compound; symmetry; functional; remark; net magnetic moment [μB/formula unit]
Cd₂SrGe₂; I4/mmm, #139; r2SCAN; -; 0.00
Ag3AsS4; Pmn21; r2SCANh; -; 0.00
BiAuCa; P6₃mc, #186; r2SCAN+rVV10; -; 0.00
FeNb₅; P4/mmm, #123; r2SCAN; other calculations of this phase find no net moment; 0.58
MnFeCuO₄; Imma, #74; PBE; other calculations of this phase find no net moment; 5.93
PbO-type FeTe; -; MS2; -; 1.95
Ti4CuAu3; Pmma; r2SCAN; -; 0.00
CuAgO₂; C2, #5; r2SCAN+U; -; 0.00
Pt₃Y₅; C2/c, #15; r2SCAN; -; 0.00
NbZrSr₂O₆; P2₁/c, #14; PBEsol; -; 0.00
Ga₂MgN₂; P3m1, #156; r2SCAN; -; 0.00
BiTe; P3̄m1, #164; r2SCAN+rVV10; -; 0.00
V16N17; P1; r2SCAN; the magnetic order is undecided; 0.69
La2Os2Zn; C2/c; r2SCAN; -; 0.00
Ni₉Fe₂Mn; P3̄m1, #164; PBE; -; 14.51
CuNiFe₂N; P4/mmm, #123; r2SCAN; -; 5.84
SnIn₂Pt₃; P6/mmm, #191; r2SCAN; -; 0.00
NaCl-type SnS; -; r2SCAN+rVV10; -; 0.00
perovskite CrInO₃; -; r2SCAN+rVV10; -; 0.00
BeTa₄B₇; P6₃/mmc, #194; r2SCAN; -; 0.00
BaCrS2; P4/nmm; HSE06; other calculations of this phase find no net moment; 4.0
HfPb₂O₄; Pbam, #55; r2SCAN+rVV10; -; 0.00
Mn3RhAs; P-4m2; LDA+SOC; -; 0.00
Bi2FeAlO6; P4/mmm; r2SCAN; "doubtful; another spin order may be lower"; 2.35
Fe₆SiSn₂; P6̄2m, #189; TASK; -; 14.30
Cr₂AlTlO₈; C2/m, #12; r2SCAN+rVV10; -; 0.00
Pt₅Mn; Cmmm, #65; LDA+SOC; -; 4.34
Bi₂Pd₂Eu; P4/nmm, #129; PBE+U; -; 0.00
Sc4Ga2O; I4/mmm; PBEsol; -; 0.00
Ti₂N₂BrF; P2₁/m, #11; r2SCAN+rVV10; -; 0.00
ZnIrFe₁₄; Cmmm, #65; r2SCAN; -; 38.1
K₂SrO₄; P6̄m2, #187; r2SCAN; -; 0.00